First-principles data

Task: estimate the r2SCAN result for tetragonal VNa$_{2}$KO$_{4}$ in I$\bar{4}$2m (at 7.5 GPa).
Answer: volume 13 Å³/atom

Task: estimate the r2SCAN+rVV10 result for C18H18N2O in P-1.
Answer: electrons per atom (filled shells, N 2p) 3.4 and band centre from the valence band top (filled shells, N 2p) -4.92 eV

Task: estimate the r2SCAN result for tetragonal InZn$_{3}$Au$_{12}$ in P4/mmm.
Answer: absorption of a small sphere in water (400 to 700 nm) 24 μm²/μm³ and absorption of a small sphere in water (700 to 1350 nm) 1.8 μm²/μm³

Task: estimate the HSE06 result for the O vacancy in tetragonal BiLaOSe$_{2}$ in P4/nmm (remark: further charges may be stable; By its imaginary polar vibration the perfect crystal would distort at 0 K, and these numbers are for the undistorted form).
Answer: transition level above valence band (+2/+1) 1.02 eV, transition level below conduction band (+2/+1) 0.00 eV, transition level above valence band (+1/0) 1.02 eV and transition level below conduction band (+1/0) 0.00 eV

Task: estimate the r2SCAN result for shandite-type Pb$_{2}$Rh$_{3}$Se$_{2}$.
Answer: phonon energy below which half of the resistivity at 77 K lies 7.7 meV

Q: What does r2SCAN give for Rh2IrPt2 in Immm?
A: The nearest neighbours (Rh–Rh) is 2.64 Å, the nearest neighbours (Ir–Pt) is 2.71 Å and the nearest neighbours (Rh–Ir) is 2.71 Å.

Task: estimate the r2SCAN+rVV10 result for trigonal PtCdCl$_{6}$ in P$\bar{3}$1c.
Answer: rms displacement along one axis at 298 K (Cd) 0.149 Å, rms displacement along one axis at 298 K (Pt) 0.123 Å and rms displacement along one axis at 298 K (Cl) 0.154 Å

Q: What does r2SCAN+rVV10 give for CoAl(110) deposited on Y$_{6}$WO$_{12}$(11$\bar{2}$0) (remark: this method failed a lab check: work of separation)?
A: The work of separation is 1.13 J/m².

Task: estimate the r2SCAN result for B6NP5 in Pmm2.
Answer: electron effective mass 0.36 m_e

Q: What does r2SCAN+rVV10 give for Na3Bi2Cl9 in P321?
A: The formation energy is -1.6 eV/atom.

Task: estimate the r2SCAN result for monoclinic IrAsP in P2$_{1}$/c.
Answer: strongest infrared line 349 cm-1, strongest infrared line's intensity 230 km/mol, total infrared intensity 1281 km/mol and highest polar longitudinal frequency 462 cm-1

Task: estimate the r2SCAN+rVV10 result for a MgBr$_{2}$/ZrNCl heterobilayer.
Answer: binding energy 10.6 meV/Å², spacing 3.35 Å and interface dipole 0.0123 eV

Task: estimate the MS2 result for InGaAs2 in Cm (remark: doubtful: it includes the strain energy of another functional's geometry).
Answer: formation energy -0.3 eV/atom

Q: What does r2SCAN+rVV10 give for amorphous 83ZnO–17In$_{2}$O$_{3}$ (mol%) (remark: a learned potential made the glass)?
A: The harmonic heat capacity (100 K) is 0.209 J/(g K), the harmonic heat capacity (150 K) is 0.297 J/(g K), the harmonic heat capacity (200 K) is 0.362 J/(g K), the harmonic heat capacity (250 K) is 0.408 J/(g K), the harmonic heat capacity (300 K) is 0.441 J/(g K) and the harmonic heat capacity (400 K) is 0.480 J/(g K).

Task: estimate the r2SCAN+SOC result for TaNb2Mo3 in Amm2.
Answer: density of states within about 0.2 eV of the Fermi level 0.629 states/eV per atom

Q: What does r2SCAN+rVV10 give for orthorhombic In$_{2}$SrAs in Amm2?
A: The interband ε2 (0.5 eV) is 19, the interband ε2 (0.75 eV) is 33, the interband ε2 (1 eV) is 29, the interband ε2 (1.25 eV) is 22, the interband ε2 (1.5 eV) is 18 and the interband ε2 (2 eV) is 17.

Task: estimate the r2SCAN result for cubic In$_{2}$RhLi in Fm$\bar{3}$m.
Answer: states at the Fermi level per eV per atom of its element (Rh 4d) 0.52, states at the Fermi level per eV per atom of its element (In 5s) 0.045 and states at the Fermi level per eV per atom of its element (In 5p) 0.35

Task: estimate the r2SCAN with HSE06's shift result for amorphous As32Sn7Te61 (remark: a learned potential made the glass).
Answer: refractive index at 1550 nm 4.834

Q: What does r2SCAN give for tetragonal Sr$_{6}$K$_{13}$O$_{6}$ in P4/mmm?
A: The shear modulus is 6 GPa and the Young's modulus is 15 GPa.

Q: What does r2SCAN+rVV10 give for amorphous 81SnO$_{2}$–12.5In$_{2}$O$_{3}$–6.5Al$_{2}$O$_{3}$ (mol%) (remark: a learned potential made the glass)?
A: The harmonic heat capacity (500 K) is 0.458 J/(g K) and the harmonic heat capacity (600 K) is 0.474 J/(g K).

Q: What does r2SCAN+rVV10 give for monoclinic PtBaBr$_{5}$ in C2/c?
A: The calculated band gap is 0.0 eV.

Task: estimate the r2SCAN result for tetragonal SnZnRu in I4/mmm.
Answer: volume 17 Å³/atom

Task: estimate the r2SCAN result for a Mo$_{3}$Co electrode on amorphous Al$_{2}$O$_{3}$ (remark: a learned potential made the glass).
Answer: work function of the parted electrode 4.019 eV and unrelaxed work of separation 2.388 J/m²

Q: What does r2SCAN give for AcB2O4I in P-1?
A: The calculated band gap is 3.9 eV.

Q: What does r2SCAN give for tetragonal Al$_{4}$Co$_{5}$Mn in P4/mmm (remark: metallic, and in good metals electrons carry most of the heat)?
A: The electronic thermal conductivity by Wiedemann Franz at 300 K (PBEsol) is 61 W/(m K), the bulk over shear modulus is 1.47, the longitudinal sound speed is 7.24 km/s, the transverse sound speed is 4.32 km/s, the mean sound speed is 4.78 km/s, the Debye temperature is 632 K and the minimum lattice thermal conductivity is 1.7 W/(m K).

Task: estimate the r2SCAN+rVV10 result for tetragonal LaCaSe$_{2}$ in P4/mmm.
Answer: formation energy -2.3 eV/atom

Q: What does r2SCAN + SOC give for rhombohedral silver bismuth selenide?
A: The valence spin splitting is 0.00 meV, the valence spin splitting coefficient α is 0.00 eV Å, the conduction spin splitting is 0.00 meV and the conduction spin splitting coefficient α is 0.00 eV Å.

Q: What does PET-OMAD-S (machine-learned potential) give for triclinic Pd$_{3}$SnTe$_{2}$Se$_{6}$ in P1?
A: The volume is 22 Å³/atom.

Task: estimate the r2SCAN result for cubic Zn$_{4}$HfSc in F$\bar{4}$3m.
Answer: electrons per atom (filled shells, Sc 3d) 2.2, band centre from the Fermi level (filled shells, Sc 3d) -1.31 eV, electrons per atom (filled shells, Hf 5d) 3.6, band centre from the Fermi level (filled shells, Hf 5d) -1.64 eV, electrons per atom (filled shells, Zn 3d) 9.9 and band centre from the Fermi level (filled shells, Zn 3d) -7.39 eV

Task: estimate the HSE06 + SOC result for electrons in IrF3 in R-3c.
Answer: Seebeck coefficient at 300 K (doping 1e+18 per cm³) -760 μV/K, Seebeck coefficient at 300 K (doping 1e+19 per cm³) -562 μV/K, Seebeck coefficient at 300 K (doping 1e+20 per cm³) -365 μV/K and Seebeck coefficient at 300 K (doping 1e+21 per cm³) -180 μV/K

Q: What does r2SCAN with HSE06 band edges give for O at the N position in orthorhombic GaInN$_{2}$ in Pmc2$_{1}$ (site 2b at 0.5 0.36 0.14) (remark: further charges may be stable)?
A: The transition level above valence band (+1/0) is 1.57 eV and the transition level below conduction band (+1/0) is 0.01 eV.

Q: What does r2SCAN give for rhombohedral Ni$_{9}$Ca$_{2}$Sr in R$\bar{3}$m?
A: The field gradient Vzz (Sr) is 6.46 ×10²¹ V/m², the field gradient's asymmetry (Sr) is 0.00, the quadrupole coupling size (Sr) is 47.6 MHz, the highest NQR line (Sr) is 7.94 MHz, the field gradient Vzz (Ca) is 0.29 ×10²¹ V/m² and the field gradient's asymmetry (Ca) is 0.00.